DFT results

r2SCAN + SOC gives Mn₃Fe (space group P4/mmm) a magnetocrystalline anisotropy constant of -1.55 MJ/m³, a magnetocrystalline anisotropy energy of -0.13 meV per magnetic atom and a spin magnetization of 1.10 T.